First-principles data

* TlLa2VMo2O12 [C2/c]: DFT-PBEsol total magnetic moment per atom 0.00 Bohr magnetons per atom
* Ti29N32 [Pmm2]: DFT (r2SCAN) total magnetic moment per atom 0.00 Bohr magnetons per atom
* LaEuAl3O7 [P21]: DFT (r2SCAN) total magnetic moment per atom 0.58 Bohr magnetons per atom
* Ce2H9La2 [I4/mmm]: DFT (r2SCAN) total magnetic moment per atom 0.19 Bohr magnetons per atom
* In3Te2Se [C2/m]: DFT (r2SCAN) total magnetic moment per atom 0.00 Bohr magnetons per atom
* Cu2LuO4 [C2/c]: DFT (r2SCAN) total magnetic moment per atom 0.00 Bohr magnetons per atom
* Cr2CuFeO7 [P1]: r2SCAN+U total magnetic moment per atom 0.27 Bohr magnetons per atom
* P2RbSe7Zr [C2]: r2SCAN+rVV10 total magnetic moment per atom 0.00 Bohr magnetons per atom
* Co2Pt4Rh3 [C2/m]: DFT (r2SCAN) total magnetic moment per atom 0.95 Bohr magnetons per atom
* Mn5O12Si3 [I41/a]: r2SCAN+U total magnetic moment per atom 1.15 Bohr magnetons per atom
* Ag2PbNpBr8 [P-1]: r2SCAN+U total magnetic moment per atom 0.25 Bohr magnetons per atom
* MnMoO6Sr2 [P21/c]: r2SCAN+U total magnetic moment per atom 0.00 Bohr magnetons per atom
* hcp Co [P63/mmc]: hybrid DFT (HSE06) total magnetic moment per atom 1.85 Bohr magnetons per atom [experiment: saturation moment per atom = 1.72 μB (bulk)]
* CeI6Li2Rb [R3]: r2SCAN+U total magnetic moment per atom 0.10 Bohr magnetons per atom
* PdS2O7 [Cmcm]: vdW-DF-cx total magnetic moment per atom 0.00 Bohr magnetons per atom
* Ge4IrMn2RuY2 [C222]: r2SCAN+rVV10 total magnetic moment per atom 0.62 Bohr magnetons per atom
* Ba2O5V2 [P4/mmm]: r2SCAN+U total magnetic moment per atom 0.00 Bohr magnetons per atom
* Al2FeRh3 [P4/mmm]: PBEsol+SOC total magnetic moment per atom 0.68 Bohr magnetons per atom
* K3Sc2Te6Ti [C2/m]: r2SCAN+rVV10 total magnetic moment per atom 0.00 Bohr magnetons per atom
* La2O6PtZn [P21/c]: DFT (r2SCAN) total magnetic moment per atom 0.00 Bohr magnetons per atom
* Ag2CoO2Se2Sr2 [I4/mmm]: DFT-PBEsol total magnetic moment per atom 0.26 Bohr magnetons per atom
* CsGaPPrS2 [C2/m]: r2SCAN+rVV10 (remark: 4f moments left out) total magnetic moment per atom 0.00 Bohr magnetons per atom
* LiScO2 [R-3m]: DFT (r2SCAN) total magnetic moment per atom 0.00 Bohr magnetons per atom
* L10 MnPd [P4/mmm], +3% uniaxial strain along [001]: v2-sregTM total magnetic moment per atom 0.00 Bohr magnetons per atom